[DFT-r2SCAN] Ti₃Rh₂Au₃ (P6̄2m, hexagonal): imaginary dielectric function ε_2 (interband only) at 0.5 eV = 65, imaginary dielectric function ε_2 (interband only) at 0.75 eV = 51, imaginary dielectric function ε_2 (interband only) at 1 eV = 45, imaginary dielectric function ε_2 (interband only) at 1.25 eV = 34, imaginary dielectric function ε_2 (interband only) at 1.5 eV = 38, imaginary dielectric function ε_2 (interband only) at 2 eV = 21
[DFT-r2SCAN] NiPtAl (I4mm, tetragonal): imaginary dielectric function ε_2 (interband only) at 0.5 eV = 72, imaginary dielectric function ε_2 (interband only) at 0.75 eV = 46, imaginary dielectric function ε_2 (interband only) at 1 eV = 26, imaginary dielectric function ε_2 (interband only) at 1.25 eV = 22, imaginary dielectric function ε_2 (interband only) at 1.5 eV = 15, imaginary dielectric function ε_2 (interband only) at 2 eV = 11
[DFT-r2SCAN] Mo₃Rh₅ (Amm2, orthorhombic): imaginary dielectric function ε_2 (interband only) at 0.5 eV = 143, imaginary dielectric function ε_2 (interband only) at 0.75 eV = 85, imaginary dielectric function ε_2 (interband only) at 1 eV = 67, imaginary dielectric function ε_2 (interband only) at 1.25 eV = 50, imaginary dielectric function ε_2 (interband only) at 1.5 eV = 49, imaginary dielectric function ε_2 (interband only) at 2 eV = 44
[DFT-r2SCAN] ScNiSn (Pnma, orthorhombic): imaginary dielectric function ε_2 (interband only) at 3 eV = 12, imaginary dielectric function ε_2 (interband only) at 5 eV = 8.6
[DFT-r2SCAN] Ba₄YBi₃O₁₂ (Im3̄m, cubic): imaginary dielectric function ε_2 (interband only) at 3 eV = 2.0, imaginary dielectric function ε_2 (interband only) at 5 eV = 2.9
[DFT-r2SCAN] MnZr₂N₃ (Immm, orthorhombic): imaginary dielectric function ε_2 (interband only) at 3 eV = 11, imaginary dielectric function ε_2 (interband only) at 5 eV = 9.9
[DFT-r2SCAN] LuRu₂Si₂ (I4/mmm, tetragonal): imaginary dielectric function ε_2 (interband only) at 0.5 eV = 38, imaginary dielectric function ε_2 (interband only) at 0.75 eV = 31, imaginary dielectric function ε_2 (interband only) at 1 eV = 25, imaginary dielectric function ε_2 (interband only) at 1.25 eV = 17, imaginary dielectric function ε_2 (interband only) at 1.5 eV = 9.9, imaginary dielectric function ε_2 (interband only) at 2 eV = 15
[DFT-r2SCAN] PdIn (C2/m, monoclinic): imaginary dielectric function ε_2 (interband only) at 3 eV = 8.7, imaginary dielectric function ε_2 (interband only) at 5 eV = 6.6
[r2SCAN+rVV10] Hf₄AsTe₅ (C2/m, monoclinic): imaginary dielectric function ε_2 (interband only) at 3 eV = 7.1, imaginary dielectric function ε_2 (interband only) at 5 eV = 10
[DFT-r2SCAN] Rb₂NaZnF₆ (Fm3̄m, cubic): imaginary dielectric function ε_2 (interband only) at 0.5 eV = 0.34, imaginary dielectric function ε_2 (interband only) at 0.75 eV = 0.18, imaginary dielectric function ε_2 (interband only) at 1 eV = 3.5, imaginary dielectric function ε_2 (interband only) at 1.25 eV = 1.5, imaginary dielectric function ε_2 (interband only) at 1.5 eV = 0.34, imaginary dielectric function ε_2 (interband only) at 2 eV = 0.01
[DFT-r2SCAN] Sc₂Cu₂Ga₃ (Cmcm, orthorhombic): imaginary dielectric function ε_2 (interband only) at 0.5 eV = 73, imaginary dielectric function ε_2 (interband only) at 0.75 eV = 50, imaginary dielectric function ε_2 (interband only) at 1 eV = 29, imaginary dielectric function ε_2 (interband only) at 1.25 eV = 20, imaginary dielectric function ε_2 (interband only) at 1.5 eV = 21, imaginary dielectric function ε_2 (interband only) at 2 eV = 21
[DFT-r2SCAN] Au₅In (C2/m, monoclinic): imaginary dielectric function ε_2 (interband only) at 3 eV = 7.4, imaginary dielectric function ε_2 (interband only) at 5 eV = 4.8
[DFT-r2SCAN] Tm₃Pt₄ (R3̄, rhombohedral): imaginary dielectric function ε_2 (interband only) at 3 eV = 13, imaginary dielectric function ε_2 (interband only) at 5 eV = 7.4
[DFT-r2SCAN] YAg2Zn5 (Immm): imaginary dielectric function ε_2 (interband only) at 3 eV = 12, imaginary dielectric function ε_2 (interband only) at 5 eV = 4.4
[DFT-r2SCAN] ZrRh₂ (Pnma, orthorhombic): imaginary dielectric function ε_2 (interband only) at 3 eV = 20, imaginary dielectric function ε_2 (interband only) at 5 eV = 15
[DFT-r2SCAN] CaMg₂Ga (P4/nmm, tetragonal): imaginary dielectric function ε_2 (interband only) at 3 eV = 4.7, imaginary dielectric function ε_2 (interband only) at 5 eV = 3.2
[DFT-r2SCAN] Rh₂MnSi (P4/mmm, tetragonal): imaginary dielectric function ε_2 (interband only) at 3 eV = 15, imaginary dielectric function ε_2 (interband only) at 5 eV = 7.5
[DFT-r2SCAN] Sc₂CoNiGa₁₀ (P4/mmm, tetragonal): imaginary dielectric function ε_2 (interband only) at 3 eV = 21, imaginary dielectric function ε_2 (interband only) at 5 eV = 9.0
[DFT-r2SCAN] PtGaO₄ (I4₁md, tetragonal): imaginary dielectric function ε_2 (interband only) at 3 eV = 2.3, imaginary dielectric function ε_2 (interband only) at 5 eV = 7.9
[DFT-r2SCAN] Mg₃Cu₂ (P3̄m1, trigonal): imaginary dielectric function ε_2 (interband only) at 0.5 eV = 33, imaginary dielectric function ε_2 (interband only) at 0.75 eV = 25, imaginary dielectric function ε_2 (interband only) at 1 eV = 14, imaginary dielectric function ε_2 (interband only) at 1.25 eV = 18, imaginary dielectric function ε_2 (interband only) at 1.5 eV = 20, imaginary dielectric function ε_2 (interband only) at 2 eV = 13
[DFT-r2SCAN] Ag3SnSb (P21/m): imaginary dielectric function ε_2 (interband only) at 0.5 eV = 98, imaginary dielectric function ε_2 (interband only) at 0.75 eV = 65, imaginary dielectric function ε_2 (interband only) at 1 eV = 48, imaginary dielectric function ε_2 (interband only) at 1.25 eV = 39, imaginary dielectric function ε_2 (interband only) at 1.5 eV = 29, imaginary dielectric function ε_2 (interband only) at 2 eV = 18
[DFT-r2SCAN] Sr₂AuGa₃Ge₄ (P4̄m2, tetragonal): imaginary dielectric function ε_2 (interband only) at 0.5 eV = 50, imaginary dielectric function ε_2 (interband only) at 0.75 eV = 36, imaginary dielectric function ε_2 (interband only) at 1 eV = 16, imaginary dielectric function ε_2 (interband only) at 1.25 eV = 11, imaginary dielectric function ε_2 (interband only) at 1.5 eV = 15, imaginary dielectric function ε_2 (interband only) at 2 eV = 23
[DFT-r2SCAN] Y₃ZnGa₁₂ (P4/mmm, tetragonal): imaginary dielectric function ε_2 (interband only) at 3 eV = 14, imaginary dielectric function ε_2 (interband only) at 5 eV = 5.1
[DFT-r2SCAN] La₂Co (Pnma, orthorhombic): imaginary dielectric function ε_2 (interband only) at 0.5 eV = 49, imaginary dielectric function ε_2 (interband only) at 0.75 eV = 30, imaginary dielectric function ε_2 (interband only) at 1 eV = 29, imaginary dielectric function ε_2 (interband only) at 1.25 eV = 26, imaginary dielectric function ε_2 (interband only) at 1.5 eV = 27, imaginary dielectric function ε_2 (interband only) at 2 eV = 25
[r2SCAN+rVV10] PaHCl (R-3m): imaginary dielectric function ε_2 (interband only) at 3 eV = 11, imaginary dielectric function ε_2 (interband only) at 5 eV = 5.3
[DFT-r2SCAN] MgHf2Au6 (C2/m): imaginary dielectric function ε_2 (interband only) at 0.5 eV = 37, imaginary dielectric function ε_2 (interband only) at 0.75 eV = 31, imaginary dielectric function ε_2 (interband only) at 1 eV = 25, imaginary dielectric function ε_2 (interband only) at 1.25 eV = 21, imaginary dielectric function ε_2 (interband only) at 1.5 eV = 20, imaginary dielectric function ε_2 (interband only) at 2 eV = 16
[DFT-r2SCAN] AgGa₈ (I4/mmm, tetragonal): imaginary dielectric function ε_2 (interband only) at 0.5 eV = 281, imaginary dielectric function ε_2 (interband only) at 0.75 eV = 156, imaginary dielectric function ε_2 (interband only) at 1 eV = 95, imaginary dielectric function ε_2 (interband only) at 1.25 eV = 61, imaginary dielectric function ε_2 (interband only) at 1.5 eV = 45, imaginary dielectric function ε_2 (interband only) at 2 eV = 21
[r2SCAN+rVV10] In₃SnBi₄ (C2/m, monoclinic): imaginary dielectric function ε_2 (interband only) at 3 eV = 12, imaginary dielectric function ε_2 (interband only) at 5 eV = 3.5
[DFT-r2SCAN] LaCu₂Zn (P6₃/mmc, hexagonal): imaginary dielectric function ε_2 (interband only) at 0.5 eV = 66, imaginary dielectric function ε_2 (interband only) at 0.75 eV = 59, imaginary dielectric function ε_2 (interband only) at 1 eV = 23, imaginary dielectric function ε_2 (interband only) at 1.25 eV = 14, imaginary dielectric function ε_2 (interband only) at 1.5 eV = 23, imaginary dielectric function ε_2 (interband only) at 2 eV = 12
[DFT-r2SCAN] Pt₃AuBe₂ (P4/mmm, tetragonal): imaginary dielectric function ε_2 (interband only) at 0.5 eV = 28, imaginary dielectric function ε_2 (interband only) at 0.75 eV = 32, imaginary dielectric function ε_2 (interband only) at 1 eV = 30, imaginary dielectric function ε_2 (interband only) at 1.25 eV = 27, imaginary dielectric function ε_2 (interband only) at 1.5 eV = 25, imaginary dielectric function ε_2 (interband only) at 2 eV = 19
[DFT-r2SCAN] Rh₅Cu (P4/mmm, tetragonal): imaginary dielectric function ε_2 (interband only) at 3 eV = 15, imaginary dielectric function ε_2 (interband only) at 5 eV = 4.2
[DFT-r2SCAN] Zr2Ga (I4/mcm): imaginary dielectric function ε_2 (interband only) at 3 eV = 11, imaginary dielectric function ε_2 (interband only) at 5 eV = 8.2